First-principles data

| compound | symmetry | system | functional | result |
|---|---|---|---|---|
| α-TiNBr | - | two-dimensional (2D) nanosheet, 1 layer thick | PET-MAD-S 1.6+D3(BJ) (machine-learned potential) | energy of cleavage 0.28 J m-2 |
| ZrNi4Te | F-43m | - | r2SCAN meta-GGA | D_calc 9.04 g/cm^3; cohesive energy 4.62 eV atom⁻¹; density of states at the Fermi level 0.75 per eV per atom |
| Hf5Al3 | #140 | - | DFT (PBEsol) | D_calc 10.44 g/cm^3; density of states at the Fermi level 1.21 per eV per atom |
| PdCrCl6 | #13 | - | r2SCAN+U+rVV10 | net magnetic moment μ 0.00 Bohr magnetons per atom |
| Ti2ZrC3 | #139 | - | DFT (PBEsol) | incompressibility 247 GPa |
| Rh2CuIn | #225 | - | r2SCAN meta-GGA | D_calc 10.89 g/cm^3; cohesive energy 4.51 eV atom⁻¹; density of states at the Fermi level 0.75 per eV per atom |
| LiTmS2 | P4/mmm | - | r2SCAN meta-GGA | V/N 19.4 Å³ per atom |
| Hf2SnN3 | R-3m | - | r2SCAN+rVV10 | D_calc 10.00 g/cm^3; formation energy with respect to competing phases 65 meV/atom; cohesive energy 6.66 eV atom⁻¹; density of states at the Fermi level 0.10 per eV per atom |